GeSiO4(001) slab in C2, film thickness 6.3 Å / RPBE / surface electron affinity 4.42 eV
GdMg6Ag in Fm-3m / DFT-r2SCAN / largest atomic moment 7.83 μB / magnetisation 0.62 T / size of the spin polarisation at Fermi level 31 % / lead of parallel spins over the best other order 242 meV per magnetic atom
LiAuIn4 in P4/nbm / DFT-r2SCAN / width of the hyperbolic range of photon energy 0.00 eV / chroma C* 1 / lightness L* 92 / redness a* 0.00 / yellowness b* 1 / least plasma energy over polarisations 6.53 eV
potassium trithiostannate in Cmc21 / r²SCAN+rVV10 / density 2.82 g/cm³ / energy above competing phases 32 meV/atom / cohesive energy 3.49 eV/atom
AlBP2 in P3m1 / GLLB-SC / mean electron effective mass 0.30 electron masses
BeGa2O4 in Fd-3m / DFT-r2SCAN / hole mass in the heaviest direction 3.50 mₑ / holes' distance to the next band at their edge 0.00 eV / electrons' least distance to the next band, among the states near their edge 1.96 eV / holes' least distance to the next band, among the states near their edge 0.00 eV
D022 NbPd3 in I4/mmm / DFT-r2SCAN / width of the hyperbolic range of photon energy 0.00 eV / chroma C* 9 / lightness L* 79 / redness a* 3 / yellowness b* -8 / least plasma energy over polarisations 3.60 eV
Co2IrAl3 in P-3m1 / DFT-PBEsol / density 8.964 g/cm³ / mean distance to the nearest neighbour 2.465 Å / lattice constant a 4.082 Å / lattice constant c 5.021 Å / mean distance from Co to its 8 nearest neighbours 2.495 Å / mean distance from Ir to its 8 nearest neighbours 2.522 Å